Computed values

| compound | symmetry | functional | electron effective mass parallel to the layers [m0] | electron effective mass m_n* (density of states) [m0] | effective conduction band density of states (300 K) [cm⁻³] | energy of the next same-spin conduction band above the lowest conduction band [eV] | hole effective mass [m0] | hole effective mass parallel to the layers [m0] |
|---|---|---|---|---|---|---|---|---|
| IrCl₆F₂ | P2₁/c, monoclinic | r2SCAN+rVV10 | 4.6 | 13 | 1.2e+21 | 0.00 | 4.6 | 3.2 |